| Compound | Symmetry | Theory | Result |
|---|---|---|---|
| Se3 Zr1 | Cmcm | DFT-LDA | cell volume V (Z = 4) 367.8 Å³ |
| Ca1 Ir1 O5 Zn1 | C2/c | r²SCAN | volume of the conventional unit cell (Z = 4) 394.6 Å³; volume per atom 12.33 Å³ |
| Ge1 Mg1 Na1 | P4/nmm | GGA-PBEsol | unit cell volume 140.0 Å³; number of atoms in the cell 6 |
| NaBeAs | P-6m2 | SCAN | conventional cell volume 57.01 Å³; number of atoms in the cell 3; volume per atom 19.00 Å³ |
| cubic CdHfO3 | - | MACE-MPA-0 (machine-learned potential) | conventional cell volume (5 atoms) 68.39 Å³ |
| Li1 N1 O1 Sn1 | Pmmn | PET-OMAD-S (machine-learned potential) | unit cell volume (Z = 2) 85.25 Å³ |
| Cs4 S3 Te3 | P1 | r²SCAN | conventional cell volume 399.9 Å³; number of formula units Z 1 |
| Na1 Pb1 Pr1 | P63/mmc | r²SCAN | unit cell volume 180.8 Å³; number of atoms in the cell 6 |
| Ga2 Ta3 Zr1 | Fmm2 | HISS | conventional cell volume 416.7 Å³; number of atoms in the cell 24 |
| Ca1 Cu1 Ga2 Pd1 | I-4m2 | GGA-PBEsol | conventional cell volume (10 atoms) 180.6 Å³ |
| Cd3TiRh4 | P4/mmm | AM05 | cell volume (8 atoms) 124.0 Å³ |
| Pt1 Rh1 Si1 Y1 | Cmcm | r²SCAN | unit cell volume 287.5 Å³; number of atoms in the cell 16 |
| Cd1 Hg3 Se4 | Cm | GGA-PBEsol | conventional cell volume 459.0 Å³; number of formula units Z 2 |
| Au1 Ba2 P3 Pd4 | P-4m2 | GGA-PBEsol | unit-cell volume (10 atoms) 192.8 Å³ |
| Al1 Mo1 W2 | Ama2 | HSE12+SOC | unit cell volume (16 atoms) 241.9 Å³ |
| Ta2 W5 | R-3m | r²SCAN | cell volume V (hexagonal axes, Z = 3) 344.2 Å³ |
| fluorite-type NbH2 | - | GGA-PBE | cell volume 95.87 Å³; number of atoms in the cell 12 |
| F6 Hf1 Mg1 | Fm-3m | r²SCAN | volume of the unit cell 503.0 Å³; number of atoms in the cell 32 |
| Br3 In1 K1 Tl1 | Imm2 | r²SCAN | cell volume (12 atoms) 439.9 Å³; volume per atom 36.66 Å³ |
| Cu4 Mg1 Nd1 | F-43m | r²SCAN | unit cell volume (24 atoms) 383.5 Å³; volume per atom 15.98 Å³ |
| P1 Pd1 Sc1 | F-43m | PET-OMat-S (machine-learned potential) | volume of the conventional unit cell (Z = 4) 216.4 Å³; volume per atom 18.03 Å³ |
| Ag2 Ga1 Se4 Y1 | I-4 | PET-MAD-S 1.6 (machine-learned potential) | cell volume V (Z = 2) 440.8 Å³ |
| MnFeN2 | P4/mmm | r²SCAN | unit-cell volume (Z = 1) 36.36 Å³; volume per atom 9.090 Å³ |
| Nb4InC2O | P-6m2 | SevenNet-l3i5 (machine-learned potential) | cell volume (8 atoms) 112.6 Å³ |